r²SCAN with HSE06 band edges predicts that Zn$_{\mathrm{Sc}}$ in KSc$_2$F$_7$ (No. 65) (remark: further charges may be stable) has an E(-/0) - E$_{VBM}$ of 2.99 eV and an E$_{CBM}$ - E(-/0) of 5.35 eV.

DFT (r2SCAN) gives N$_{\mathrm{i}}$ in glassy Ga–O (40 at.% Ga and 60 at.% O) (site-averaged) (remark: the same calculation in HSE06 failed its lab check; a learned potential made the glass) an E(0/+) - E$_{VBM}$ of 1.36 eV, an E(-/0) - E$_{VBM}$ of 1.95 eV, an E(2-/-) - E$_{VBM}$ of 2.12 eV, an E(3-/2-) - E$_{VBM}$ of 1.81 eV, an E(-/+) - E$_{VBM}$ of 1.65 eV and an E(2-/0) - E$_{VBM}$ of 2.03 eV.

DD-RSH-CAM predicts that V$_{\mathrm{As}}$ in wurtzite aluminium arsenide (No. 186) (remark: further charges may be stable) has an E(+/3+) - E$_{VBM}$ of 0.39 eV, an E$_{CBM}$ - E(+/3+) of 2.15 eV, an E(-/+) - E$_{VBM}$ of 1.43 eV, an E$_{CBM}$ - E(-/+) of 1.11 eV, an E(3-/-) - E$_{VBM}$ of 2.12 eV and an E$_{CBM}$ - E(3-/-) of 0.42 eV.

hybrid DFT (HSE06) predicts that Ni$_{\mathrm{Sn}}$ in Zn$_2$Sn$_2$AsP$_3$ (No. 5) has an E(2-/-) - E$_{VBM}$ of 0.72 eV and an E$_{CBM}$ - E(2-/-) of 0.67 eV.

DD-RSH-CAM gives V$_{\mathrm{S}}$ in Ca$_2$P$_2$S$_6$ (No. 14) (4e Wyckoff site, (x, y, z) = (0.27, 0.69, 0.95)) an E(+/2+) - E$_{VBM}$ of 0.82 eV, an E$_{CBM}$ - E(+/2+) of 4.11 eV, an E(0/+) - E$_{VBM}$ of 1.16 eV and an E$_{CBM}$ - E(0/+) of 3.76 eV.

hybrid DFT (HSE06) gives N$_{\mathrm{Se}}$ in ScPSe$_3$S (No. 2) (2i site at (0.12, 0.54, 0.79)) an E(-/+) - E$_{VBM}$ of 0.61 eV and an E$_{CBM}$ - E(-/+) of 1.39 eV.

DFT (r2SCAN) predicts that the B$_{\mathrm{Si}}$–B$_{\mathrm{C}}$ pair in beta-carborundum has an E(0/+) - E$_{VBM}$ of -0.08 eV, an E(-/0) - E$_{VBM}$ of 1.08 eV and an E(2-/-) - E$_{VBM}$ of 1.49 eV.

DFT (r2SCAN) predicts that the Y$_{\mathrm{Zr}}$–W$_{\mathrm{Hf}}$ pair in HfZrO$_4$ (hafnium zirconate) (No. 7) (alloy in an ordered configuration) (remark: some electrons of W_Hf–Y_Zr(-4) may be the host's own; some electrons of W_Hf–Y_Zr(-5) may be the host's own) has an E(5-/4-) - E$_{VBM}$ of 4.59 eV.

r²SCAN with HSE06 band edges gives Na$_{\mathrm{i}}$ in Na$_3$AsS$_3$ (trisodium trithioarsenite) (No. 198) (remark: further charges may be stable) an E(0/+) - E$_{VBM}$ of 2.18 eV and an E$_{CBM}$ - E(0/+) of 1.25 eV.

r²SCAN with HSE06 band edges gives C on O's site in BeSeO3·H2O (P212121) (site 4a at 0.21 0.83 0.88) an E(2-/-) - E$_{VBM}$ of 3.61 eV and an E$_{CBM}$ - E(2-/-) of 2.97 eV.

r²SCAN+rVV10 with HSE06 band edges gives Se$_{\mathrm{Cd}}$ in Cd$_4$TeSe$_3$ (No. 215) (remark: further charges may be stable) an E(+/2+) - E$_{VBM}$ of 0.08 eV, an E$_{CBM}$ - E(+/2+) of 1.32 eV, an E(0/+) - E$_{VBM}$ of 0.32 eV, an E$_{CBM}$ - E(0/+) of 1.08 eV, an E(2-/0) - E$_{VBM}$ of 1.37 eV and an E$_{CBM}$ - E(2-/0) of 0.03 eV.

DD-RSH-CAM predicts that S$_{\mathrm{P}}$ in IrPTe (No. 61) has an E(0/+) - E$_{VBM}$ of 1.09 eV and an E$_{CBM}$ - E(0/+) of 0.25 eV.

r²SCAN+rVV10 with HSE06 band edges gives Cu vacancy in BaCuScTe2Se (Cmcm) an E(-/0) - E$_{VBM}$ of 0.01 eV and an E$_{CBM}$ - E(-/0) of 1.00 eV.

r²SCAN+rVV10 with HSE06 band edges predicts that H$_{\mathrm{i}}$ in anti-Ruddlesden-Popper Ca$_4$Sb$_2$O (No. 139) has an E(-/+) - E$_{VBM}$ of 0.54 eV and an E$_{CBM}$ - E(-/+) of 1.00 eV.

hybrid DFT (HSE06) gives O$_{\mathrm{i}}$ in Ruddlesden-Popper distrontium titanate (No. 139) an E(0/+) - E$_{VBM}$ of 0.78 eV, an E$_{CBM}$ - E(0/+) of 2.74 eV, an E(2-/0) - E$_{VBM}$ of 2.58 eV and an E$_{CBM}$ - E(2-/0) of 0.93 eV.

hybrid DFT (HSE06) predicts that S$_{\mathrm{i}}$ in Cd$_3$SeS$_2$ (No. 43) has an E(0/+) - E$_{VBM}$ of 0.39 eV and an E$_{CBM}$ - E(0/+) of 1.51 eV.

hybrid DFT (HSE06) gives B vacancy in Ba2B4Se13 (P21/c) (site 4e at 0.48 0.73 0.4) (remark: further charges may be stable) an E(0/+) - E$_{VBM}$ of 0.69 eV, an E$_{CBM}$ - E(0/+) of 1.55 eV, an E(-/0) - E$_{VBM}$ of 1.04 eV, an E$_{CBM}$ - E(-/0) of 1.21 eV, an E(2-/-) - E$_{VBM}$ of 1.83 eV and an E$_{CBM}$ - E(2-/-) of 0.42 eV.

r²SCAN with HSE06 band edges gives V$_{\mathrm{F}}$ in BaPbF$_6$ (barium hexafluoroplumbate(IV)) (No. 148) an E(0/+) - E$_{VBM}$ of 3.75 eV, an E$_{CBM}$ - E(0/+) of 1.62 eV, an E(-/0) - E$_{VBM}$ of 3.97 eV and an E$_{CBM}$ - E(-/0) of 1.39 eV.

hybrid DFT (HSE06) gives Ca on V's site in Ca2VO4Cl (Pbcm) an E(2-/0) - E$_{VBM}$ of 2.57 eV, an E$_{CBM}$ - E(2-/0) of 2.36 eV, an E(3-/2-) - E$_{VBM}$ of 2.84 eV and an E$_{CBM}$ - E(3-/2-) of 2.09 eV.

r²SCAN with HSE06 band edges predicts that V$_{\mathrm{S}}$ in K$_3$Ge(OH)S$_3$·H$_2$O (No. 2) (2i site at (0.23, 0.27, 0.91)) (remark: further charges may be stable) has an E(0/2+) - E$_{VBM}$ of 1.74 eV and an E$_{CBM}$ - E(0/2+) of 2.53 eV.

r²SCAN with HSE06 band edges predicts that Se$_{\mathrm{As}}$ in B$_2$AsP (No. 115) (remark: further charges may be stable) has an E(0/+) - E$_{VBM}$ of 1.73 eV and an E$_{CBM}$ - E(0/+) of 0.08 eV.

hybrid DFT (HSE06) predicts that Be$_{\mathrm{B}}$ in huntite-type neodymium gallium borate (9e Wyckoff site, (x, y, z) = (0.44, 0, 0.5)) (remark: further charges may be stable; 4f levels left out) has an E(-/0) - E$_{VBM}$ of 0.79 eV and an E$_{CBM}$ - E(-/0) of 5.85 eV.

r²SCAN with HSE06 band edges gives V$_{\mathrm{Al}}$ in Al$_4$SiC$_4$ (No. 186) (Wyckoff position 2b at (1/3, 2/3, 0.3)) (remark: further charges may be stable) an E(3-/2-) - E$_{VBM}$ of 1.12 eV and an E$_{CBM}$ - E(3-/2-) of 0.82 eV.

DD-RSH-CAM gives Mo$_{\mathrm{i}}$ in 2H-molybdenum(IV) selenide (remark: The perfect crystal gains by a distortion that a defect or a carrier set off in another calculation, so it is probably unstable at 0 K, and these numbers are for the undistorted form) an E(2+/3+) - E$_{VBM}$ of 0.15 eV, an E$_{CBM}$ - E(2+/3+) of 1.29 eV, an E(+/2+) - E$_{VBM}$ of 0.91 eV, an E$_{CBM}$ - E(+/2+) of 0.54 eV, an E(0/+) - E$_{VBM}$ of 1.30 eV and an E$_{CBM}$ - E(0/+) of 0.15 eV.